With r²SCAN+rVV10, we obtain for Ca2SnS4 (space group Cmmm) a cell volume V (Z = 2) of 348.2 Å³ and a volume per atom of 24.87 Å³.
Calculations on TiCu3 (space group Fm-3m) with AM05 yield a volume of the conventional unit cell (Z = 4) of 199.1 Å³.
With PET-OMAD-S (machine-learned potential), we obtain for Ta3W2C3Si2 (space group R3m) a volume of the unit cell (hexagonal axes) of 383.1 Å³ and a number of formula units Z of 3.
Calculations on Mn2Fe3B2 (space group I4_1/amd) with r2SCAN yield a unit-cell volume (Z = 4) of 274.1 Å³.
Calculations on lanthanum orthoantimonate (space group P2_1/c) with r²SCAN+rVV10 yield a conventional cell volume of 350.9 Å³ and a number of formula units Z of 4.
With HSE06, we obtain for Sr4SbTe2Cl (space group I4/mmm) a volume of the unit cell (16 atoms) of 582.3 Å³.
Calculations on Mo2S3Se (space group Pmc2_1) with r²SCAN+D3(BJ) yield a volume of the conventional unit cell of 222.6 Å³ and a number of formula units Z of 2.
With PET-OMat-S (machine-learned potential), we obtain for InAlNSb (space group P3m1) a unit cell volume (Z = 1) of 88.80 Å³.
Calculations on RbLiCoO2 (space group Cccm) with PBE+U yield a volume of the unit cell of 568.4 Å³ and a number of formula units Z of 8.
With MACE-MPA-0 (machine-learned potential), we obtain for MgCd2Zn3O6 (space group Cm) a volume of the unit cell of 331.0 Å³, a number of formula units Z of 2 and a volume per atom of 13.79 Å³.
With LDA, we obtain for HfSiGeO6 (space group P2) a conventional cell volume (9 atoms) of 159.2 Å³ and a volume per atom of 17.69 Å³.
With LDA, we obtain for Ge3Si (space group Cm) a volume of the unit cell of 508.8 Å³, a number of formula units Z of 6 and a volume per atom of 21.20 Å³.
Calculations on AuMg5 (space group P-62m) with LDA yield a cell volume of 113.3 Å³ and a number of atoms in the cell of 6.
Calculations on Ag4CuInSn2 (space group Pm) with PBEsol yield a conventional cell volume of 156.8 Å³, a number of formula units Z of 1 and a volume per atom of 19.60 Å³.
With GFN1-xTB (tight binding), we obtain for InAl2BP4 (space group Amm2) a volume of the conventional unit cell of 322.6 Å³, a number of formula units Z of 2 and a volume per atom of 20.16 Å³.
With MACE-MPA-0+D3(BJ) (machine-learned potential), we obtain for In4GaSb2As3 (space group Cm) a volume of the conventional unit cell of 594.8 Å³, a number of atoms in the cell of 20 and a volume per atom of 29.74 Å³.
With PET-OMat-S (machine-learned potential), we obtain for ordered Hf0.25Zr0.75 (space group Pmmm) a unit cell volume of 92.10 Å³ and a number of atoms in the cell of 4.
Calculations on PbSnSSe (space group R3m) with PBEsol yield a unit cell volume (hexagonal axes) of 623.6 Å³ and a number of atoms in the cell of 24.
With r²SCAN+rVV10, we obtain for Ga3AlSe4 (space group P6_3mc) a unit cell volume of 394.2 Å³ and a number of formula units Z of 2.
With r2SCAN, we obtain for hcp Ga (space group P63/mmc) a unit cell volume of 36.05 Å³ and a number of atoms in the cell of 2.
With PET-OMat-S (machine-learned potential), we obtain for Mo3Ru3P2 (space group Pm) a volume of the conventional unit cell of 115.7 Å³ and a number of atoms in the cell of 8.
With PET-OMAD-S (machine-learned potential), we obtain for Sn9C (space group Cm) a unit cell volume (20 atoms) of 598.8 Å³.
With HSE06, we obtain for SnPb3Te4 (space group Pm-3m) a cell volume of 272.0 Å³ and a number of atoms in the cell of 8.
Calculations on MnNiV4O12 (space group C2) with PBE+U yield a cell volume of 518.4 Å³ and a number of formula units Z of 2.